DFT results

## Cr3GaC2 (P63/mmc)
r2SCAN results
mean imaginary part of the interband dielectric function from 800 to 2500 nm: 36

## GaMn5S8 (No. 216)
r2SCAN results
gallium electric field gradient (Vzz): 0.00 ×10²¹ V/m²

## Cu3InLa3 (No. 63), (130) surface plane
the study of adsorption in HSE06+D4 (starting from r2SCAN's structures) results
hydrogen adsorption energy E_ads at the HSE06-D4 level: -1.03 eV
CH3 adsorption energy (HSE06+D4): -0.17 eV
HSE06-D4 adsorption energy of H relative to that of CH3: -0.86 eV

## Pt8Te (No. 139)
r2SCAN results
free-carrier plasma energy without interband screening: 4.62 eV
minimum Drude plasma frequency over polarization directions: 4.41 eV
lowest-energy plasmon: 23.59 eV
localised surface plasmon Q factor (−ε1/ε2) for 633 nm light: 0.60
fraction of incident sunlight absorbed by an opaque specimen: 28 %
visible light transmittance of a 10 nm film: 15 %